DFT results

crystal; space group; system; functional; result
Ga2In2N3As; #8; -; TASK; density of states within about 0.2 eV of the Fermi level 0.100 states/eV per atom
ScHf3N4; Cmmm; on the lattice of ScTi3N4; PBEsol; density of states within about 0.2 eV of the Fermi level 0.229 states/eV per atom
MoRh2Cu; #47; -; r2SCAN+SOC; "density of states within about 0.2 eV of the Fermi level 0.580 states/eV per atom; mean Fermi velocity 5.498 10⁵ m/s"
body-centered cubic W; -; ε_[110] = -0.5%, uniaxial; TM; "density of states within about 0.2 eV of the Fermi level 0.421 states/eV per atom; mean Fermi velocity 8.022 10⁵ m/s; energy relative to the unstrained cell 0.627 meV/atom; uniaxial stress, positive in tension -2.355 GPa"